First-principles data

CoPbO6At [No. 149], neutral hydrogen in an interstitial position, 27-atom simulation cell, with respect to the elemental phases
functional: r²SCAN
ΔEf: 2.4 eV

HfSbSe4 [No. 12], neutral antisite antimony on the hafnium sublattice, 36-atom simulation cell, with respect to the elemental phases
functional: r2SCAN+D3(BJ)
ΔEf: 4.1 eV

Mg2Cd4Se3Te3 [Cm], neutral Se vacancy (site 2 of 3), 36-atom cell, from the pure elements
functional: WC
remark: doubtful: it includes the strain energy of another functional's geometry
ΔEf: 3.3 eV

La2Mg16Ag [No. 160], neutral lanthanum vacancy, lattice site 3a (0 0 0.34), μ_La at the La-rich limit
functional: r²SCAN
ΔEf: 2.9 eV

Pt5PbSi [P4/mmm], neutral Pt-on-Si antisite, 28-atom cell, from the pure elements
functional: PET-MAD-S 1.6 (machine-learned potential)
ΔEf: 3.9 eV

Si4Ge3Sn [No. 35], neutral tin vacancy, 32-atom simulation cell, with respect to the elemental phases
functional: SevenNet-0 (machine-learned potential)
ΔEf: 1.6 eV

La6YS8 [No. 139], neutral yttrium self-interstitial, 30-atom simulation cell, with respect to the elemental phases
functional: AM05
remark: doubtful: it includes the strain energy of another functional's geometry
ΔEf: -1.5 eV

cubic Co3O4, neutral cobalt vacancy, lattice site 8a (0.12 0.12 0.12), μ_Co at the Co-rich limit
functional: r2SCAN+U
ΔEf: 5.0 eV